Computed values

## Zr2FeNiSb2 (zirconium iron nickel antimonide) [R3m]
r²SCAN results
theoretical min. direct gap: 1.17 eV
theoretical E_g (with SOC): 1.01 eV

## YAgSe2 (yttrium silver selenide) [Cm]
r²SCAN results
theoretical min. direct gap: 1.94 eV

## NaY2RuO6 (sodium yttrium ruthenium oxide) [P21/c]
r²SCAN results
theoretical min. direct gap: 1.60 eV

## Tl3Ho3US8 (thallium holmium uranium sulfide) [R-3m]
HSE results
remark: 4f levels left out
theoretical min. direct gap: 2.38 eV

## CuAgB2Se4 [P2221]
HSE results
theoretical min. direct gap: 2.42 eV

## CsBaSi2NH6F22 [P1]
HSE results
theoretical min. direct gap: 6.92 eV

## Ag3Al2F9 [R-3c]
HSE results
theoretical min. direct gap: 4.54 eV
theoretical E_g (with SOC): 4.32 eV
theoretical direct band gap with SOC: 4.36 eV

## Bi2CuS3 [P-1]
HSE results
theoretical min. direct gap: 1.04 eV
theoretical E_g (with SOC): 0.54 eV
theoretical direct band gap with SOC: 0.87 eV

## V2O5·3H2O [C2]
HSE results
theoretical min. direct gap: 3.98 eV

## diarsenic pentasulfide [Fdd2]
HSE results
theoretical min. direct gap: 3.10 eV
theoretical E_g (with SOC): 2.98 eV
observed: As2S5 (amorphous): optical gap = 2.2 eV (optical absorption edge)

## CaV4O11 (calcium vanadium oxide) [C2/m]
HSE results
theoretical min. direct gap: 3.71 eV

## Rb3AcNp2S6 (rubidium actinium neptunium sulfide) [C2/m]
HSE results
theoretical min. direct gap: 1.96 eV